DFT results

We ran r2SCAN on YMgZn (space group Pnma) and found that its CIELAB lightness L* is 76, its a* coordinate in CIELAB color space is 0.00, its yellowness (b*) is -3 and its chroma in the CIE L*a*b* colour space is 3. We ran r²SCAN+rVV10 on PtLaSb (space group P6_3/mmc, hexagonal) and found that its CIELAB lightness L* is 71, its a* coordinate in CIELAB color space is 6, its yellowness (b*) is 3 and its chroma in the CIE L*a*b* colour space is 7. When Au3Pd3Sc2 (space group R32, rhombohedral) is calculated with r2SCAN, the CIELAB lightness L* is 77, the a* coordinate in CIELAB color space is 0.00, the yellowness (b*) is 4 and the chroma in the CIE L*a*b* colour space is 4. We ran r2SCAN on Sc3Pd2AuIn3 (space group P-62m) and found that its CIELAB lightness L* is 80, its a* coordinate in CIELAB color space is 2, its yellowness (b*) is 11 and its chroma in the CIE L*a*b* colour space is 12.